First-principles data

At the SG4 level, Sn3SiO8 (C222, No. 21) shows a unit cell volume (24 atoms) of 296.8 Å³.
At the optB88-vdW level, MoPt (P4/mmm, No. 123) shows a unit cell volume of 30.90 Å³ and a number of formula units Z of 1.
According to DFT (r2SCAN), MgCd2S3 (P-3m1, No. 164) has a unit cell volume (Z = 1) of 116.6 Å³.
According to Stillinger-Weber (force field), Cd3ZnS3Te (R3m, No. 160) has a unit cell volume (hexagonal axes) of 615.5 Å³ and a number of atoms in the cell of 24.
At the MACE-MPA-0 (machine-learned potential) level, Ba3HfTi2O9 (Pmm2, No. 25) shows a unit cell volume (Z = 1) of 209.2 Å³.
According to DFT-PBE, CrPO2S2 (Cmmm) has a unit cell volume of 154.5 Å³, a number of formula units Z of 2 and a volume per atom of 12.87 Å³.
According to MACE-MPA-0 (machine-learned potential), Ca2AuAs (Fm-3m, No. 225) has a unit cell volume (Z = 4) of 385.0 Å³ and a volume per atom of 24.06 Å³.
According to rVV10, HfZrPtS6 (P3m1) has a unit cell volume of 195.2 Å³, a number of formula units Z of 1 and a volume per atom of 21.69 Å³.
At the r²SCAN+rVV10 level, Hg2In8SnSe3S13 (Cm) shows a unit cell volume (Z = 2) of 1279 Å³ and a volume per atom of 23.68 Å³.
At the optPBE-vdW level, Sc3HfAg4 (P4/mmm) shows a unit cell volume of 161.5 Å³, a number of atoms in the cell of 8 and a volume per atom of 20.18 Å³.
At the r²SCAN+rVV10 level, KAuSe (Cmcm, No. 63) shows a unit cell volume of 342.7 Å³ and a number of atoms in the cell of 12.
According to PET-OMAD-S (machine-learned potential), B2 strontium monotelluride has a unit cell volume of 64.73 Å³, a number of formula units Z of 1 and a volume per atom of 32.36 Å³.
At the DFT (r2SCAN) level, barium hexafluorostannate (R-3m, No. 166) shows a unit cell volume (hexagonal axes, 24 atoms) of 362.2 Å³ and a volume per atom of 15.09 Å³.
According to r²SCAN+rVV10, K4ZnAs2 (R-3m, No. 166) has a unit cell volume (hexagonal axes, Z = 3) of 748.9 Å³ and a volume per atom of 35.66 Å³.
At the r²SCAN+rVV10 level, NaCuSc2Cl8 (P-1, No. 2) shows a unit cell volume of 288.0 Å³ and a number of formula units Z of 1.
According to r²SCAN+U, Na2CrF5 (C2/c, No. 15) has a unit cell volume (32 atoms) of 415.4 Å³.